PBEsol gives HfMgH₄ in R3̄m, no. 166 a unit cell volume (hexagonal axes, Z = 3) of 153.5 Å³.
r2SCAN predicts that GaB₄AsSb₄ in R3m, no. 160 has a conventional cell volume (hexagonal axes) of 572.2 Å³, a number of formula units Z of 3 and a volume per atom of 19.07 Å³.